Within r²SCAN+U, LaCrSbO6 (space group Cc) is found to have a La-site V_zz of -8.94 ×10²¹ V/m², an asymmetry parameter of the electric field gradient at La of 0.51, a magnitude of C_Q(La) of 44.5 MHz, a highest pure quadrupole resonance frequency of lanthanum of 9.29 MHz, a Cr-site V_zz of -8.74 ×10²¹ V/m² and an asymmetry parameter of the electric field gradient at Cr of 0.09.